- Cu$_{4}$InGa$_{11}$As$_{8}$S$_{8}$ (space group P-4m2): r2SCAN energy of formation -0.6 eV/atom
- Y$_{2}$CrZnC (space group P4/mmm): r2SCAN states at the Fermi level 0.31 per eV per atom
- K2Zr2O5 (space group Pnna): r2SCAN bulk modulus 89 GPa
- Cs$_{3}$Ta$_{2}$Ni$_{3}$S$_{8}$ (space group C2): r2SCAN+rVV10 magnetisation 0.083 T
- Sr$_{2}$CN$_{2}$H$_{2}$ (space group P-3m1): AM05 calculated smallest direct gap 3.731 eV
- La$_{2}$MgO$_{4}$ (space group Cmce): r2SCAN electron Frohlich coupling 3.10, electron polaron binding 194 meV, electron polaron mass 2.1 m_e, hole Frohlich coupling 4.73, hole polaron binding 307 meV, mean longitudinal polar phonon 59 meV
- InGa$_{2}$Al$_{2}$As$_{5}$ (space group I-4m2): PBEsol (remark: without LO-TO splitting) top optical phonon 374 cm-1
- Ti$_{3}$Ga$_{2}$O (space group P4$_{1}$32): r2SCAN bulk modulus 164 GPa
- beta-NiC$_{2}$O$_{4}$, (012) surface plane: r2SCAN+U surface energy 0.4 J/m2
- Ga$_{2}$SnSe$_{4}$ (space group Cccm), (011) surface plane, 2 Se termination above Ga, from the bulk band edges: r2SCAN+rVV10 surface electron affinity 4.3 eV
- LiRu7N (space group Cmc21): time-dependent r2SCAN main peak of electron energy loss by TDDFT 30.3 eV
- LaMg$_{2}$NbN$_{4}$ (space group Pmn2$_{1}$), Ti incorporated on the Nb sublattice: r2SCAN with HSE06 band edges transition level above valence band (+3/+2) 0.37 eV, transition level below conduction band (+3/+2) 3.13 eV, transition level above valence band (0/-1) 0.87 eV, transition level below conduction band (0/-1) 2.63 eV
- spinel CdCr$_{2}$Se$_{4}$, T/K = 600: r2SCAN cubic forces at classical thermal displacements percent of harmonic 24, four phonon percent of heat carrying phonons scattering 12, tunnelling percent of conductivity 6
- Ti6ZnSb (space group P-6m2): r2SCAN electrons per atom (filled shells, Ti 3d) 3.1, band centre from the Fermi level (filled shells, Ti 3d) -1.34 eV, electrons per atom (filled shells, Zn 3d) 9.9, band centre from the Fermi level (filled shells, Zn 3d) -7.06 eV, electrons per atom (filled shells, Sb 5s) 1.5, band centre from the Fermi level (filled shells, Sb 5s) -10.96 eV
- BaCaGa4O8 (space group P-31m): HSE06 electronic permittivity 3.20, refractive index 1.79, birefringence 0.060, reflectance below the gap 0.080, electronic polarisability 19.4 Å³ per formula unit
- Sc$_{2}$NiZn (space group P4/mmm): r2SCAN field gradient Vzz (Sc) 0.05 ×10²¹ V/m², field gradient's asymmetry (Sc) 0.00, quadrupole coupling size (Sc) 0.247 MHz, highest NQR line (Sc) 0.053 MHz, field gradient Vzz (Ni) -0.40 ×10²¹ V/m², field gradient's asymmetry (Ni) 0.00